According to r2SCAN meta-GGA, Cr2(CN2)3 (chromium carbodiimide) (R-3c) has a high-frequency edge of the phonon DOS of 2197 cm^-1, an average phonon wavenumber of 630 cm^-1, a Debye temperature θ_D from the average phonon frequency of 1209 K, a width of the widest forbidden frequency range between phonon bands of 681 cm^-1, a ZPE of 117.2 meV/atom and a c_V(298 K) of 0.749 J/(g K). At the r2SCAN meta-GGA level, K4PbF6 (R-3c) (remark: has imaginary modes) shows a high-frequency edge of the phonon DOS of 372 cm^-1. At the r2SCAN meta-GGA level, KSn(SO4)F (P-1) shows a high-frequency edge of the phonon DOS of 1219 cm^-1, a highest zone-centre LO frequency of 1218 cm^-1, an average phonon wavenumber of 383 cm^-1, a Debye temperature θ_D from the average phonon frequency of 735 K, a width of the widest forbidden frequency range between phonon bands of 325 cm^-1 and a ZPE of 71.2 meV/atom. At the r²SCAN+rVV10 level, Ba4OBr6 (P63mc) shows a high-frequency edge of the phonon DOS of 347 cm^-1, a highest zone-centre LO frequency of 347 cm^-1, an average phonon wavenumber of 109 cm^-1, a Debye temperature θ_D from the average phonon frequency of 209 K, a width of the widest forbidden frequency range between phonon bands of 142 cm^-1 and a ZPE of 20.3 meV/atom.